DFT results

formula & symmetry & case & functional & remark & result \\
\hline
GdScO3 & Pnma & +3% uniaxial strain along [100] & HSE06 & - & frequency of the lowest Γ-point optical mode (negative values denote imaginary frequencies) 81.26 1/cm \\
YRhPtSi2 & P4/nmm & (112) surface, ending in PtSi over Y2Rh2Si2 & r²SCAN & - & surface energy γ 1.55 J/m² \\
triclinic C$_8$H$_{11}$N$_5$O$_4$ & P$\bar{1}$, #2 & - & r²SCAN+rVV10 & - & density of states effective mass for electrons 8.7 m0; effective density of states at the conduction band edge at 300 K 6.5e+20 per cm³; energy distance from the lowest conduction band to the next 0.00 eV; hole eff. mass 30 m0; valence band DOS mass 16 m0; effective DOS N$_v$ (T = 300 K) 1.7e+21 per cm³ \\
hexagonal Mg$_6$PdCd$_2$ & P$\bar{6}$2m, #189 & - & r²SCAN & - & atomic volume 20.3 Å3/atom \\
zincblende tin carbide & - & - & GGA-PBEsol & - & calculated smallest direct gap 0.776 eV \\
orthorhombic Ba$_5$Sb$_4$ & Cmce, #64 & - & r²SCAN+SOC & The undoped crystal's own electrons and holes change the coefficient by 10 μV/K or more up to 10¹⁹ per cm³ at 600 K and up to 10²⁰ at 900 K, and the second set's often at heavier doping and lower temperature too. Those values hang on the gap, and on giving electrons and holes the same relaxation time. r2SCAN usually makes a gap too narrow. HSE06 gives these bands a gap of 0.69 eV & intrinsic Seebeck coefficient along the c axis at 300 K 357 μV/K; intrinsic Seebeck coefficient along the c axis at 600 K 185 μV/K; intrinsic Seebeck coefficient along the c axis at 900 K 98 μV/K \\
tetragonal Mg$_2$PtAg & P4/mmm, #123 & - & HISS+SOC & doubtful & electronic density of states near the Fermi level (within about 0.2 eV) 0.273 states/eV per atom \\
orthorhombic ruthenium monoboride (RuB) & Immm, #71 & - & r²SCAN & - & resistivity–mean free path product along the worst axis 31.0 ×10⁻¹⁶ Ω m² \\
orthorhombic lithium titanyl phosphate & - & - & r²SCAN & - & constant-volume specific heat capacity at 298 K 0.803 J/g·K \\
trigonal AgCoRhF$_6$ & P312, #149 & T = 300 K & r²SCAN+U & - & lattice component of thermal conductivity (κ$_l$) 1.9 W m-1 K-1; lattice contribution to thermal conductivity in the isotopically pure limit 1.9 W m-1 K-1; κ$_L$ at 100 nm grain size 1.6 W m-1 K-1; thermal diffusivity of the lattice 0.77 mm²/s; C$_V$ 2.50 MJ/(m³ K); heat-capacity-weighted anharmonic phonon linewidth as a percentage of frequency 3.0 \\
cubic Ru$_3$Sn$_7$ & Im$\bar{3}$m, #229 & - & r²SCAN & - & ε″ (interband, 0.5 eV) 57; ε″ (interband, 0.75 eV) 38; ε″ (interband, 1 eV) 35; ε″ (interband, 1.25 eV) 20; ε″ (interband, 1.5 eV) 13; ε″ (interband, 2 eV) 11 \\
orthorhombic MoIrGeSi & Cmmm, #65 & - & LDA & - & electronic density of states near the Fermi level (within about 0.2 eV) 0.555 states/eV per atom \\